{"compound": "C₆H₁₆Ag₂Cl₄N₂", "space_group": "P2₁/c, No. 14", "method": "hybrid DFT (HSE06)", "calculated least direct gap [eV]": 4.48, "calculated band gap with spin-orbit coupling [eV]": 4.45}
{"compound": "Ca₃AlN₃ (calcium aluminum nitride)", "space_group": "P2₁/c, No. 14", "system": "temp. 300 K", "method": "DFT (r2SCAN)", "lattice thermal conductivity (a) [W/(m K)]": 3.4, "lattice thermal conductivity (b) [W/(m K)]": 3.1, "lattice thermal conductivity (c) [W/(m K)]": 3.4}
{"compound": "HfGeS₃", "space_group": "Pnma, No. 62", "method": "r2SCAN+rVV10", "mean on site force constant (Hf) [N/m]": 189, "mean on site force constant (Ge) [N/m]": 100, "mean on site force constant (S) [N/m]": 133}
{"compound": "CsYIn2I4Br2", "space_group": "P1", "system": "+2% uniaxial strain along [001]", "method": "DFT (r2SCAN)", "uniaxial stress, positive in tension [GPa]": 0.109}
{"compound": "SrCdAlF7", "space_group": "C2/c", "method": "DFT (r2SCAN)", "volume [Å³/atom]": 13}
{"compound": "AgAl5Se8", "space_group": "P-42m", "method": "r2SCAN+rVV10 and r2SCAN", "strongest Raman line [cm-1]": 138, "strongest Raman line percent of area": 27, "strongest Raman line efficiency [×10⁻⁹ per cm per sr]": 740, "total Raman efficiency [×10⁻⁹ per cm per sr]": 2700, "mean electronic permittivity": 5.64}
{"compound": "LuZnF₅ (lutetium zinc fluoride)", "space_group": "C2/c, No. 15", "method": "PBE0", "remark": "without LO-TO splitting", "highest zone-center phonon frequency [cm-1]": 585}
{"compound": "Ce₂BeS₄ (cerium beryllium sulfide)", "space_group": "P2₁/m, No. 11", "method": "DFT (r2SCAN)", "mean electron effective mass [m_e]": 0.68}
{"compound": "TaVMo2", "space_group": "Fm-3m", "system": "spin-orbit: if heavy", "method": "the bands' velocities (r2SCAN, with PBEsol's spin-orbit correction)", "plasma energy in r2SCAN, with any correction for spin-orbit coupling [eV]": 7.57}
{"compound": "MoSiGe", "space_group": "P3212", "method": "PBEsol+DMFT", "largest lasting moment of a d shell in the paramagnet [μB]": 0.062, "largest instantaneous moment of a d shell [μB]": 1.699}
{"compound": "HgAgBr₂Cl", "space_group": "P2₁/m, No. 11", "method": "hybrid DFT (HSE06)", "calculated band gap [eV]": 1.8}
{"compound": "Sr₂Sc₂B₄O₁₁", "space_group": "P1̄, No. 2", "system": "p-type conduction", "method": "HSE06 + SOC", "highest power factor over relaxation time (300 K) [×10¹⁰ W/(m K² s)]": 6.8, "highest power factor over relaxation time (600 K) [×10¹⁰ W/(m K² s)]": 9.7, "highest power factor over relaxation time (900 K) [×10¹⁰ W/(m K² s)]": 11}